Computed values

Compound  Space group  Theory  Result
BiPd2Ba2  C2/c, #15  r²SCAN+rVV10  energy above the ground-state hull 90 meV per atom; cohesive energy of the solid 3.94 eV atom⁻¹; N(EF) 0.58 per eV per atom; band-structure Sommerfeld coefficient γ_band 6.80 mJ/(mol K²); ρ_calc 8.23 g/cm^3; formation energy with SOC -0.753 eV atom⁻¹
CoMnVTi  F-43m, #216  r2SCAN meta-GGA  energy above the ground-state hull 137 meV per atom; cohesive energy of the solid 4.51 eV atom⁻¹; N(EF) 0.64 per eV per atom; band-structure Sommerfeld coefficient γ_band 6.04 mJ/(mol K²); ρ_calc 7.13 g/cm^3
Cd2BeS3  I-4m2, #119  r2SCAN meta-GGA  min. optical phonon freq. at Γ (imag. as negative) 46.14 1/cm; average linear CTE at 300 K 5.756 ×10⁻⁶ K⁻¹; Gruneisen gamma at 300 K 0.702; heat capacity Cp at 300 K 132.60 J/(mol K); entropy at 298.15 K 177.24 J/(mol K)
CoNi5Se8  F-43m, #216  r2SCAN meta-GGA  energy above the ground-state hull 13 meV per atom; cohesive energy of the solid 3.80 eV atom⁻¹; N(EF) 0.41 per eV per atom; band-structure Sommerfeld coefficient γ_band 13.6 mJ/(mol K²); ρ_calc 6.54 g/cm^3
Au3CuBa2As4  P-4m2, #115  r2SCAN meta-GGA  energy above the ground-state hull 77 meV per atom; cohesive energy of the solid 3.58 eV atom⁻¹; N(EF) 0.41 per eV per atom; band-structure Sommerfeld coefficient γ_band 9.6 mJ/(mol K²); ρ_calc 9.05 g/cm^3; formation energy with SOC -0.612 eV atom⁻¹
Bi2PdMg6  P-62m, #189  r2SCAN meta-GGA  energy above the ground-state hull 32 meV per atom; cohesive energy of the solid 2.44 eV atom⁻¹; N(EF) 0.44 per eV per atom; band-structure Sommerfeld coefficient γ_band 9.36 mJ/(mol K²); ρ_calc 5.37 g/cm^3; formation energy with SOC -0.325 eV atom⁻¹
In2Co  I4/mcm, #140  PBEsol+DMFT  Sommerfeld coefficient γ 6.144 mJ/(mol K²)
Sr2Pd5P2  P4/mmm  r2SCAN meta-GGA  energy above the ground-state hull 140 meV per atom; cohesive energy of the solid 4.19 eV atom⁻¹; N(EF) 0.36 per eV per atom; band-structure Sommerfeld coefficient γ_band 7.56 mJ/(mol K²); ρ_calc 7.91 g/cm^3